Computed values

With r²SCAN, we obtain for Pt4Hg (space group R-3m) (remark: without LO-TO splitting) a top optical phonon of 179 cm-1.

With r²SCAN, we obtain for W5Au (space group Cmmm) (on the lattice of Ta5Au) (remark: without LO-TO splitting) a top optical phonon of 165 cm-1.

With r²SCAN, we obtain for palmierite-type Ba3Nb2O8 (space group R-3m, #166) (-2% biaxial strain in the (10-10) plane) (remark: without LO-TO splitting) a top optical phonon of 873 cm-1.

Calculations on Ta4WRu3 (space group I4/mmm) with SevenNet-l3i5 (machine-learned potential) (remark: without LO-TO splitting) yield a top optical phonon of 153 cm-1.

Calculations on Hf2VMoGa2 (space group P-4m2) with GGA-PBEsol (remark: without LO-TO splitting) yield a top optical phonon of 275 cm-1.

Calculations on tetragonal La2Zn2PSbO2 (space group P4mm, #99) (+3% uniaxial strain along [100]) with GGA-PBEsol (remark: without LO-TO splitting) yield a top optical phonon of 408 cm-1.

Calculations on CuCdGaS3 (space group Cm) (+1.5% biaxial strain in the (001) plane) with PET-OMAD-S (machine-learned potential) (remark: without LO-TO splitting) yield a top optical phonon of 359 cm-1.

Calculations on monoclinic Ga4Al2N4SbP (space group Cm, #8) (+1.5% biaxial strain in the (100) plane) with PET-OMat-S (machine-learned potential) (remark: without LO-TO splitting) yield a top optical phonon of 612 cm-1.

Calculations on cotunnite (PbCl2) with GGA-PBEsol (remark: without LO-TO splitting) yield a top optical phonon of 219 cm-1.

Calculations on tetragonal MgAl2Te4 (space group P-42m, #111) with GGA-PBEsol (remark: without LO-TO splitting) yield a top optical phonon of 353 cm-1.

Calculations on rhombohedral Li2RuBr6 (space group R-3, #148) with rVV10 (remark: without LO-TO splitting) yield a top optical phonon of 268 cm-1.

With r²SCAN, we obtain for chalcopyrite Ga2AsP (space group I-42d) (remark: without LO-TO splitting) a top optical phonon of 369 cm-1.